Computed values

Calculations on Al₂AsP (space group P3m1) with DFT-PBE yield a unit cell volume of 88.60 Å³ and a number of formula units Z of 1. With DFT-r2SCAN, we obtain for BaNbS3 (space group P63/mmc) a unit cell volume of 237.2 Å³ and a number of formula units Z of 2. Calculations on szomolnokite (FeSO₄·H₂O) with rVV10 yield a cell volume V of 368.3 Å³ and a number of atoms in the cell of 36. Calculations on Cu₂S₂SeSn (space group C2/m) with PET-OMat-S (machine-learned potential) (remark: doubtful: it relaxed to a cell whose proportions differ from the given one's by over 8%) yield a unit cell volume of 520.5 Å³ and a number of formula units Z of 4. With DFT-r2SCAN, we obtain for HgS₂Zn (space group P3m1) a unit cell volume of 90.47 Å³, a number of formula units Z of 1 and a volume per atom of 22.62 Å³. Calculations on GdKS₂ (space group R3̄m) with DFT-r2SCAN yield a conventional cell volume (hexagonal axes) of 318.0 Å³, a number of atoms in the cell of 12 and a volume per atom of 26.50 Å³. With rMS-RPBEl, we obtain for NNb₃ (space group P6̄m2) a unit-cell volume (4 atoms) of 59.47 Å³. Calculations on Cr₂Fe (space group Fmmm) with DFT-PBEsol yield a volume of the conventional unit cell (Z = 4) of 131.7 Å³.